Y2GeMoO8 in I-4; r²SCAN; ν of the strongest IR band: 774 cm⁻¹; intensity of the strongest infrared line: 2628 km/mol; total infrared intensity: 10895 km/mol; wavenumber of the highest-lying longitudinal polar phonon: 885 cm⁻¹
IrAgNaF₆ in P3̄1c; HSE06; max abs(m) in Ir atomic spheres: 0.54 μB
TlGeVI₆ in P312; r²SCAN+U+rVV10 shifted to the HSE06 gap; ordinary index n_o at 589 nm (E ⊥ c): 2.55; n_c(589 nm): 2.57
Ti₃GeO₈ in C222; r²SCAN; shear modulus μ: 69 GPa; E: 185 GPa
RbNiC2N2Br in I4/mmm, neutral Rb vacancy, 28-atom cell; LDA (remark: doubtful); calculated largest eigenvalue gap in the neighborhood of the Fermi level: 0.552 eV
ordered CaIrGa₀.₅Al₀.₅ in Ibam; r²SCAN; reflectance at a wavelength of 450 nm: 58 %; reflectance at a wavelength of 550 nm: 57 %; reflectance at a wavelength of 633 nm: 60 %; reflectance at a wavelength of 650 nm: 60 %
CoCaB in P4/nmm; r²SCAN+rVV10; total magnetic moment per atom: 0.00 μ_B/atom
SrSbO₂F in P2₁/m, at 300 K; r²SCAN; a-axis phonon thermal conductivity κ_ph: 1.5 W m⁻¹ K⁻¹; κ_L along b: 4.0 W m⁻¹ K⁻¹; κ_lat (c axis): 2.1 W m⁻¹ K⁻¹